{"formula": "hexagonal LaCl3", "sg": "P63/m", "xc": "DFT (PBEsol)", "conventional cell volume [Å³]": 206.0, "number of atoms in the cell": 8}
{"formula": "PbSnGe2", "sg": "P-4m2", "xc": "DFT (PBE)", "unit cell volume (Z = 1) [Å³]": 126.8}
{"formula": "CaCN2", "sg": "R-3m", "xc": "SevenNet-0 (machine-learned potential)", "volume of the unit cell (hexagonal axes, Z = 3) [Å³]": 178.3}
{"formula": "ε-titanium monoxide", "xc": "DFT (PBEsol)", "conventional cell volume [Å³]": 60.36, "number of formula units Z": 3}
{"formula": "rock-salt europium selenide", "xc": "r2SCANh", "conventional cell volume (Z = 4) [Å³]": 235.6, "volume per atom [Å³]": 29.45}
{"formula": "YCuOSe", "sg": "P4/nmm", "xc": "LDA+U", "volume of the conventional unit cell [Å³]": 124.3, "number of atoms in the cell": 8, "volume per atom [Å³]": 15.54}
{"formula": "ε-Bi2O3", "sg": "Pccn", "xc": "HSE06 hybrid DFT", "volume of the conventional unit cell (20 atoms) [Å³]": 383.3}
{"formula": "Ga4CuNiSc2", "sg": "Amm2", "xc": "r2SCAN meta-GGA", "volume of the conventional unit cell (16 atoms) [Å³]": 248.0}
{"formula": "AgAuSc", "sg": "P4/mmm", "xc": "PET-MAD-S 1.6 (machine-learned potential)", "unit cell volume (Z = 2) [Å³]": 111.0}
{"formula": "AlPdAu6", "sg": "I4/mmm", "xc": "TM", "volume of the unit cell [Å³]": 262.3, "number of formula units Z": 2}
{"formula": "orthorhombic vanadium pentoxide", "sg": "Pmmn", "xc": "optB86b-vdW", "cell volume [Å³]": 177.8, "number of atoms in the cell": 14}
{"formula": "Al3Ni2Mn", "sg": "P4/mmm", "xc": "MACE-MPA-0 (machine-learned potential)", "unit-cell volume (6 atoms) [Å³]": 74.19}